First-principles data

We ran DD-r²SCANH on tetragonal LiDFP (LiPO2F2) (space group P4_2mc) and found that its excess of the smallest direct bandgap over the fundamental bandgap at the DD-r2SCANH level is 0.00 eV.
We ran DD-r²SCANH with spin-orbit coupling on monoclinic Cd(NO3)Br (space group Pc) and found that its excess of the smallest direct bandgap over the fundamental bandgap at the DD-r2SCANH level is 0.03 eV.
When tetragonal (H3O)ReO4 (space group P4_1) is calculated with DD-r²SCANH with spin-orbit coupling, the excess of the smallest direct bandgap over the fundamental bandgap at the DD-r2SCANH level is 0.00 eV.
We ran DD-r²SCANH with spin-orbit coupling on monoclinic calcium cadmium tungsten oxide Ca2CdWO6 (space group P2_1/c) and found that its excess of the smallest direct bandgap over the fundamental bandgap at the DD-r2SCANH level is 0.07 eV.
We ran DD-r²SCANH with spin-orbit coupling on orthorhombic ordered Cs2Sn0.5Si0.5P2 (space group I222) and found that its excess of the smallest direct bandgap over the fundamental bandgap at the DD-r2SCANH level is 0.43 eV.
When beta-indium(II) selenide is calculated with DD-r²SCANH with spin-orbit coupling, the excess of the smallest direct bandgap over the fundamental bandgap at the DD-r2SCANH level is 0.00 eV.
We ran DD-r²SCANH with spin-orbit coupling on triclinic Hf3GeO8 (space group P1) and found that its excess of the smallest direct bandgap over the fundamental bandgap at the DD-r2SCANH level is 0.04 eV.
We ran DD-r²SCANH with spin-orbit coupling on tetragonal strontium iridium hydride Sr2IrH5 (space group P4/nmm) and found that its excess of the smallest direct bandgap over the fundamental bandgap at the DD-r2SCANH level is 0.00 eV.
When orthorhombic calcium silver vanadium oxide CaAgVO4 (space group Cmcm) is calculated with DD-r²SCANH with spin-orbit coupling, the excess of the smallest direct bandgap over the fundamental bandgap at the DD-r2SCANH level is 0.29 eV.
When trigonal cesium hexachlorohafnate (Cs2HfCl6) (space group P-3m1) is calculated with DD-r²SCANH with spin-orbit coupling, the excess of the smallest direct bandgap over the fundamental bandgap at the DD-r2SCANH level is 0.00 eV.
When hexagonal KHg(CO3)F (space group P-6) is calculated with DD-r²SCANH with spin-orbit coupling, the excess of the smallest direct bandgap over the fundamental bandgap at the DD-r2SCANH level is 1.19 eV.
When LiScP2O7 (space group P21) is calculated with DD-r²SCANH, the excess of the smallest direct bandgap over the fundamental bandgap at the DD-r2SCANH level is 0.13 eV.
We ran DD-r²SCANH with spin-orbit coupling on CsPt2O3 (space group R-3m) and found that its excess of the smallest direct bandgap over the fundamental bandgap at the DD-r2SCANH level is 0.55 eV.
We ran DD-r²SCANH with spin-orbit coupling on rhombohedral ordered Sr0.5Ca0.5O (space group R-3m) and found that its excess of the smallest direct bandgap over the fundamental bandgap at the DD-r2SCANH level is 0.25 eV.
We ran DD-r²SCANH with spin-orbit coupling on enargite-type copper(I) tetrathiophosphate and found that its excess of the smallest direct bandgap over the fundamental bandgap at the DD-r2SCANH level is 0.12 eV.
When monoclinic AgBS3 (space group P2_1/c) is calculated with DD-r²SCANH with spin-orbit coupling, the excess of the smallest direct bandgap over the fundamental bandgap at the DD-r2SCANH level is 0.12 eV.
We ran DD-r²SCANH with spin-orbit coupling on BiVO4 (space group Pmn21) and found that its excess of the smallest direct bandgap over the fundamental bandgap at the DD-r2SCANH level is 0.06 eV.
We ran DD-r²SCANH with spin-orbit coupling on orthorhombic Sr2GeP4 (space group Fdd2) and found that its excess of the smallest direct bandgap over the fundamental bandgap at the DD-r2SCANH level is 0.03 eV.
We ran DD-r²SCANH with spin-orbit coupling on PbO (space group P21/c) and found that its excess of the smallest direct bandgap over the fundamental bandgap at the DD-r2SCANH level is 0.14 eV.
When Ca3AsBr3 (space group Pm-3m) is calculated with DD-r²SCANH with spin-orbit coupling, the excess of the smallest direct bandgap over the fundamental bandgap at the DD-r2SCANH level is 0.00 eV.
When orthorhombic tin(II) selenide (space group Pnma) is calculated with DD-r²SCANH with spin-orbit coupling, the excess of the smallest direct bandgap over the fundamental bandgap at the DD-r2SCANH level is 0.30 eV.
We ran DD-r²SCANH with spin-orbit coupling on hexagonal cadmium hydroxide bromide (Cd(OH)Br) (space group P6_3mc) and found that its excess of the smallest direct bandgap over the fundamental bandgap at the DD-r2SCANH level is 0.00 eV.
When orthorhombic Be2PI (space group Pna2_1) is calculated with DD-r²SCANH with spin-orbit coupling, the excess of the smallest direct bandgap over the fundamental bandgap at the DD-r2SCANH level is 0.00 eV.
When NaTlB2S6 (space group P1) is calculated with DD-r²SCANH with spin-orbit coupling, the excess of the smallest direct bandgap over the fundamental bandgap at the DD-r2SCANH level is 0.29 eV.